Computed values

compound	symmetry	functional	remark	result
TaCo	#221	HSE06	not the ground state	cell volume V 29.40 Å³; number of atoms in the cell 2
CrRh3	#221	rSCAN	-	volume of the unit cell (Z = 1) 54.28 Å³
Mg2Pt2Ga3	#12	PBEsol	-	volume of the conventional unit cell (Z = 2) 238.4 Å³; volume per atom 17.03 Å³
AlIn3Se4	P1	r2SCAN+D3(BJ)	-	cell volume 211.9 Å³; number of formula units Z 1; volume per atom 26.49 Å³
HfTi2Ru	#123	PBEsol	-	cell volume V (4 atoms) 65.66 Å³
NaCrTiO4	Imma	r2SCAN+U	-	cell volume 317.2 Å³; number of atoms in the cell 28
Hg3Zn	I4/mmm	PBE+D4	-	unit cell volume 175.9 Å³; number of formula units Z 2; volume per atom 21.99 Å³
Tl2Ag2GeTe4	#42	r2SCAN+rVV10	-	unit cell volume (Z = 4) 1070 Å³
In2AlBSb4	#25	PBEsol	-	unit-cell volume (8 atoms) 231.8 Å³; volume per atom 28.98 Å³
inverse spinel magnesium gallate	#74	r2SCAN	-	cell volume (28 atoms) 282.6 Å³
zinc-blende indium phosphide	#216	SCAN	-	volume of the conventional unit cell (8 atoms) 203.5 Å³
Sr2ZrVO6	#2	r2SCAN+U	-	cell volume 126.8 Å³; number of formula units Z 1; volume per atom 12.68 Å³
Y2Fe4SnSi3	Amm2	HSE06	-	cell volume 345.0 Å³; number of atoms in the cell 20
In3Al2P5	#160	PET-OMAD-S (machine-learned potential)	-	cell volume (hexagonal axes) 699.9 Å³; number of formula units Z 3
KPtO6I	P312	MACE-MPA-0+D3(BJ) (machine-learned potential)	-	cell volume V 140.6 Å³; number of formula units Z 1
InCrS2	#13	r2SCAN	-	unit-cell volume 162.7 Å³; number of atoms in the cell 8
AuGa5Te8	#111	r2SCAN+rVV10	-	cell volume 426.9 Å³; number of formula units Z 1
Ti2TaNbCo4Al4	#8	vdW-DF2	-	unit cell volume 353.7 Å³; number of formula units Z 2
VO (vanadium monoxide)	#57	r2SCAN+U	-	unit cell volume (Z = 4) 79.76 Å³
LiBiO2	#166	PBE	-	volume of the unit cell (hexagonal axes) 165.6 Å³; number of formula units Z 3
Pd2NBr	#77	PET-MAD-S 1.6 (machine-learned potential)	-	cell volume 323.2 Å³; number of formula units Z 4; volume per atom 20.20 Å³
AlPd6Au	#123	SevenNet-0 (machine-learned potential)	-	cell volume V 125.2 Å³; number of formula units Z 1; volume per atom 15.64 Å³
Nb3N4	P-31m	r2SCAN	-	unit cell volume 242.6 Å³; number of atoms in the cell 21
C3H9ClSi	#11	rVV10	doubtful: two programs disagree under rVV10	unit cell volume (28 atoms) 298.2 Å³
La3CoN	Pnma	r2SCAN	-	volume of the unit cell 471.2 Å³; number of formula units Z 4
SmAlO3	R-3c	r2SCAN	-	volume of the conventional unit cell (hexagonal axes) 311.4 Å³; number of formula units Z 6
Ca2Sb2Te5	#164	r2SCAN+rVV10	-	cell volume V (Z = 1) 294.0 Å³
ordered YAl1.5Ga0.5N3	#1	PET-OMat-S (machine-learned potential)	-	unit cell volume (12 atoms) 154.1 Å³
ordered Mg0.5Cd0.5O	#166	r2SCAN+D4	-	unit cell volume (hexagonal axes, 12 atoms) 133.0 Å³
TiRuIrIn	#216	r2SCAN+rVV10	-	conventional cell volume 246.9 Å³; number of formula units Z 4
Y2Ga2Se	#12	r2SCAN+SOC	-	cell volume (Z = 2) 223.2 Å³; volume per atom 22.32 Å³
Cs2MoC2O4S5	#33	r2SCAN	-	volume of the conventional unit cell 1285 Å³; number of atoms in the cell 56